Simulation summary

[r²SCAN] cubic CaPd3 in Pm-3m: minimum Ca–Pd interatomic distance = 2.89 Å
[r²SCAN] monoclinic Au2PdSr4 in Cm: minimum Pd–Au interatomic distance = 2.93 Å, shortest Au–Au distance = 3.03 Å, minimum Sr–Pd interatomic distance = 3.08 Å, minimum Sr–Au interatomic distance = 3.19 Å
[r²SCAN] orthorhombic Ag11Al4Mg9 in Cmmm: minimum Ag–Al interatomic distance = 2.71 Å, minimum Mg–Ag interatomic distance = 2.81 Å, minimum Mg–Al interatomic distance = 2.91 Å
[r2SCAN+rVV10] monoclinic C12H6Br4O4S in C2/c: minimum H–O interatomic distance = 0.98 Å, minimum C–H interatomic distance = 1.08 Å, minimum C–O interatomic distance = 1.33 Å, shortest C–C distance = 1.38 Å, minimum O–S interatomic distance = 1.45 Å, minimum C–Br interatomic distance = 1.88 Å
[r²SCAN] orthorhombic O3RhSr in Cmcm: minimum Rh–O interatomic distance = 1.98 Å, minimum Sr–O interatomic distance = 2.48 Å
[r²SCAN] orthorhombic Ge8Na15PSn in Cmcm: shortest Ge–Ge distance = 2.52 Å, minimum Na–P interatomic distance = 2.86 Å, shortest Na–Na distance = 2.90 Å, minimum Na–Ge interatomic distance = 3.00 Å, minimum Na–Sn interatomic distance = 3.22 Å
[r²SCAN] monoclinic F8H2K2Rh in P2_1/c: minimum H–F interatomic distance = 0.97 Å, minimum Rh–F interatomic distance = 1.89 Å, minimum K–F interatomic distance = 2.67 Å
[r2SCAN+rVV10] tetragonal BiLaTe in P4/nmm: shortest Bi–Bi distance = 3.17 Å, minimum La–Te interatomic distance = 3.28 Å
[r²SCAN] rhombohedral uranium nitride in R-3m: minimum U–N interatomic distance = 2.46 Å
[r²SCAN] Au4SnP10 in R3m: shortest P–P distance = 2.18 Å, minimum Au–P interatomic distance = 2.39 Å, minimum Sn–P interatomic distance = 2.75 Å
[r²SCAN] tetragonal HfNi9V2 in P4/mmm: shortest Ni–Ni distance = 2.49 Å, minimum V–Ni interatomic distance = 2.49 Å, minimum Hf–Ni interatomic distance = 2.54 Å
[r2SCAN+rVV10] tetragonal PbS2Sr in P4/mmm: minimum Pb–S interatomic distance = 2.99 Å, minimum Sr–S interatomic distance = 2.99 Å
[r2SCAN+U+rVV10] RbMnSnBr5 in C2/c: minimum Mn–Br interatomic distance = 2.51 Å, minimum Sn–Br interatomic distance = 2.85 Å, minimum Rb–Br interatomic distance = 3.34 Å
[r2SCAN+rVV10] Y2BrCl2 in C2/m: minimum Y–Cl interatomic distance = 2.70 Å, minimum Y–Br interatomic distance = 2.94 Å
[r²SCAN] rhombohedral RhY2Zn16 in R3m: shortest Zn–Zn distance = 2.52 Å, minimum Rh–Zn interatomic distance = 2.59 Å, minimum Y–Rh interatomic distance = 2.99 Å, minimum Y–Zn interatomic distance = 3.07 Å
[r2SCAN+rVV10] monoclinic AsLa6Se5 in C2/m: minimum La–As interatomic distance = 3.01 Å, minimum La–Se interatomic distance = 3.05 Å